When Bi6TiO8(PO4)2 (C2) is calculated with r2SCAN, the nearest-neighbour bond length d(P–O) is 1.51 Å, the nearest-neighbour bond length d(Ti–O) is 1.86 Å and the nearest-neighbour bond length d(Bi–O) is 2.19 Å. We ran r2SCAN on IrRu$_{3}$O$_{8}$ (Immm, orthorhombic) and found that its nearest-neighbour bond length d(Ir–O) is 1.94 Å and its nearest-neighbour bond length d(Ru–O) is 1.94 Å.